Calculated properties

Calculations on a substitutional N impurity at the O site adjacent to a substitutional N impurity at the O site in monoclinic gallium oxide with PBE0 yield a binding energy (positive if they attract) (N_O(+1) + N_O(+2) → N_O–N_O(+3)) of 2.80 eV, a binding energy (positive if they attract) (N_O(+1) + N_O(+1) → N_O–N_O(+2)) of 2.47 eV, a binding energy (positive if they attract) (N_O(0) + N_O(0) → N_O–N_O(0)) of 1.92 eV and a binding energy (positive if they attract) (N_O(-1) + N_O(-1) → N_O–N_O(-2)) of -0.45 eV.
Calculations on Mg on Hf's site next to a vacancy of O in HfO2 (Pca21) with HSE06 (remark: the host may rearrange around Mg_Hf(0)) yield a binding energy (positive if they attract) (between neutral defects) of 6.93 eV.
With r²SCAN, we obtain for a substitutional Cl impurity at the C site adjacent to the C self-interstitial in 4H-silicon carbide (remark: Cl_C–C_i(-1) has rearranged away from the named sites) a binding energy (positive if they attract) (Cl_C(0) + C_i(-1) → Cl_C–C_i(-1)) of 3.35 eV.
With HSE06, we obtain for a substitutional C impurity at the O site adjacent to a substitutional Y impurity at the Zr site in monoclinic zirconia (P21/c) a binding energy (positive if they attract) (Fermi level at mid-gap) of 1.30 eV, a binding energy (positive if they attract) (Fermi level at the conduction band's bottom) of -0.78 eV and a binding energy (positive if they attract) (between neutral defects) of 2.98 eV.
With HSE06, we obtain for a substitutional O impurity at the F site adjacent to the F self-interstitial in α-calcium fluoride (remark: O_F–F_i(-2) is lower with its parts further apart) a binding energy (positive if they attract) (O_F(-1) + F_i(-1) → O_F–F_i(-2)) of -0.43 eV.
With HSE06, we obtain for a substitutional B impurity at the Ga site adjacent to a substitutional O impurity at the As site in cubic gallium arsenide a binding energy (positive if they attract) (B_Ga(0) + O_As(+1) → B_Ga–O_As(+1)) of 0.14 eV.
With r²SCAN, we obtain for a substitutional C impurity at the O site adjacent to a substitutional Mg impurity at the Si site in alpha-quartz silica (P3221) (remark: C_O–Mg_Si(+2) has rearranged away from the named sites; C_O–Mg_Si(+2) may not be converged; the host may rearrange around Mg_Si(0)) a binding energy (positive if they attract) (C_O(+2) + Mg_Si(0) → C_O–Mg_Si(+2)) of 8.19 eV.
Calculations on substitutional N adjacent to a vacancy in carbon (Fd-3m) with HSE06 yield a binding energy (positive if they attract) (Fermi level at the valence band's top) of 1.07 eV, a binding energy (positive if they attract) (Fermi level at mid-gap) of 3.52 eV, a binding energy (positive if they attract) (Fermi level at the conduction band's bottom) of 3.49 eV and a binding energy (positive if they attract) (between neutral defects) of 4.66 eV.
With HSE06, we obtain for a substitutional Ca impurity at the Al site adjacent to a substitutional Mg impurity at the Al site in alpha-alumina (remark: the host may rearrange around Ca_Al–Mg_Al(+2)) a binding energy (positive if they attract) (Ca_Al(+1) + Mg_Al(+1) → Ca_Al–Mg_Al(+2)) of 0.85 eV.
Calculations on a substitutional C impurity at the B site adjacent to a substitutional S impurity at the N site in boron nitride (F-43m) with HSE06 (remark: C_B–S_N can rearrange into a lower defect) yield a binding energy (positive if they attract) (C_B(+1) + S_N(+1) → C_B–S_N(+2)) of -0.57 eV and a binding energy (positive if they attract) (C_B(0) + S_N(+1) → C_B–S_N(+1)) of 0.71 eV.
With HSE06, we obtain for Ga on Zn's site next to S on O's site in wurtzite ZnO (P63mc) (remark: the host may rearrange around S_O(+2)) a binding energy (positive if they attract) (Fermi level at the valence band's top) of -0.34 eV.
With HSE06, we obtain for a substitutional Al impurity at the Zr site adjacent to a substitutional Y impurity at the Zr site in ordered Hf0.5Zr0.5O2 (Pc) (modeled as an ordered alloy) (remark: the host may rearrange around Al_Zr–Y_Zr(+1); the host may rearrange around Al_Zr(+1); the host may rearrange around Y_Zr(+1)) a binding energy (positive if they attract) (Fermi level at the host's own trapped hole's level) of 1.19 eV.
Calculations on a substitutional Si impurity at the As site adjacent to a substitutional Si impurity at the B site in c-boron arsenide with HSE06 yield a binding energy (positive if they attract) (Fermi level at the valence band's top) of 0.72 eV, a binding energy (positive if they attract) (Fermi level at mid-gap) of 0.72 eV, a binding energy (positive if they attract) (Fermi level at the conduction band's bottom) of 0.72 eV and a binding energy (positive if they attract) (between neutral defects) of 2.55 eV.
Calculations on Cd on In's site next to Se on P's site in zinc-blende InP (F-43m) with HSE06 yield a binding energy (positive if they attract) (Fermi level at the valence band's top) of 0.50 eV, a binding energy (positive if they attract) (Fermi level at mid-gap) of 0.50 eV, a binding energy (positive if they attract) (Fermi level at the conduction band's bottom) of 0.50 eV and a binding energy (positive if they attract) (between neutral defects) of 1.85 eV.
With r²SCAN, we obtain for a substitutional F impurity at the O site adjacent to a substitutional N impurity at the O site in IGZO (P2/m) (modeled as an ordered alloy) a binding energy (positive if they attract) (F_O(+1) + N_O(0) → F_O–N_O(+1)) of 0.03 eV and a binding energy (positive if they attract) (F_O(+1) + N_O(-1) → F_O–N_O(0)) of 0.65 eV.
Calculations on Al on Si's site next to Ge on Si's site in diamond cubic Si (Fd-3m) with HSE06 yield a binding energy (positive if they attract) (Al_Si(-1) + Ge_Si(0) → Al_Si–Ge_Si(-1)) of 0.05 eV.
With HSE06, we obtain for a substitutional Al impurity at the Ge site adjacent to a substitutional Sb impurity at the Ge site in rutile germanium dioxide a binding energy (positive if they attract) (Fermi level at the valence band's top) of 0.23 eV, a binding energy (positive if they attract) (Fermi level at mid-gap) of 0.47 eV, a binding energy (positive if they attract) (Fermi level at the conduction band's bottom) of 0.47 eV and a binding energy (positive if they attract) (between neutral defects) of 3.97 eV.